Simulation summary

Ag2PdAuCl6 (space group No. 1) / r2SCAN+rVV10 / separation of the two highest valence bands in the VBM spin channel 0.23 eV
Cs2MgPbTe4 (space group I-42m) / PET-OMat-S (machine-learned potential) / c44 2.24 GPa / Poisson's ratio (Hill) 0.331 / polycrystalline longitudinal sound velocity 1.977 km s⁻¹ / S-wave velocity of the polycrystalline material 0.995 km s⁻¹ / Θ_D (elastic) 95.52 K
YTa6O12 (space group No. 44) / r2SCAN, for the best-conducting or the mean polarisation (remark: above a zero of ε1 at 0.91 eV that is too damped to count) / lowest plasmon energy for the electric field along the most conductive direction or averaged over directions 14.77 eV
C12H11Cl2MnN5O (space group No. 9) / r2SCAN+rVV10 / volume per atom 10.8 Å^3/atom
Ba4InIrO8 (space group No. 65) / r2SCAN meta-GGA / electron effective mass m_n* (density of states) 15 mₑ / N_c at 300 K 1.4e+21 per cm³ / CB1–CB2 separation within the CBM spin channel 0.00 eV / effective hole mass 5.1 mₑ / valence-band density-of-states effective mass 6.5 mₑ / effective density of states in the valence band at 300 K 4.2e+20 per cm³
PbH3BrClF (space group No. 62), on the lattice of SnH3BrClF / r2SCAN+D3(BJ) / conduction-band effective mass 1.73 mₑ
Sc2O3 (space group No. 114) / r2SCAN meta-GGA / calculated density 3.208 g/cm^3 / mean nearest-neighbour distance 1.999 angstrom / lattice parameter a 7.192 angstrom / lattice constant c 5.521 angstrom / average distance from the Sc site to its 5 nearest neighbors 2.066 angstrom; vs observed: Sc2O3 (cubic, Ia-3): density 3.864 g/cm³ (298 K)
Y6GeS5 (space group C2/m) / r2SCAN meta-GGA / avg. Bader charge (Y) 1.75 e / avg. Bader charge (Ge) -2.19 e / avg. Bader charge (S) -1.66 e
Ti2MoCo (space group P4/mmm) / r2SCAN meta-GGA / avg. Bader charge (Ti) 1.18 e / avg. Bader charge (Mo) -1.09 e / avg. Bader charge (Co) -1.28 e
Ni5ZnGa2 (space group No. 65) / r2SCAN meta-GGA / absorption cross section per unit volume of a small sphere in water from 400 to 700 nm 21 μm²/μm³ / absorption cross section per unit volume of a small sphere in water from 700 to 1350 nm 3.3 μm²/μm³
Li2TlCuCl4 (space group No. 63) / r2SCAN + SOC / SOC-induced valence-band spin splitting 0.00 meV / valence-band spin-splitting strength α_v 0.00 eV Å / conduction-band spin splitting 0.00 meV / k-linear conduction-band spin-splitting coefficient 0.00 eV Å
SiO2(100) (P4_12_12)/tetragonal CdSnP2(110) / r2SCAN+rVV10 / shortest distance across the interface 1.62 angstrom
BaAgBiTe3 (space group P21/m), holes / HSE06 + SOC / Seebeck coefficient at 300 K and a carrier concentration of 1e+18 cm⁻³ 566 uV/K / Seebeck coefficient at 300 K and a carrier concentration of 1e+19 cm⁻³ 368 uV/K / Seebeck coefficient at 300 K and a carrier concentration of 1e+20 cm⁻³ 176 uV/K
SrCa (space group P4/mmm) / r2SCAN meta-GGA / bulk modulus B 14 GPa
LaGeN2F (space group No. 63), -1.6% uniaxial strain along [100] / HSE06 hybrid DFT (remark: without LO-TO splitting) / highest Γ-point phonon frequency 995 cm⁻¹
ordered Ba0.5Ca0.5ZnSi (space group No. 164) / PET-OMAD-S (machine-learned potential) (remark: without LO-TO splitting) / highest Γ-point phonon frequency 297 cm⁻¹
P2Se3 (space group No. 14) / r2SCAN+rVV10 / avg. Bader charge (P) 0.37 e / avg. Bader charge (Se) -0.24 e
RaS2 (space group No. 15) / r2SCAN meta-GGA / formation energy per atom -1.61 eV/atom
K2CdPu3O12 (space group No. 13) / r2SCAN meta-GGA / E_hull 57 meV atom⁻¹ / cohesive energy 4.88 eV/atom / calculated density 6.38 g/cm^3 / ΔE_f with SOC -2.378 eV/atom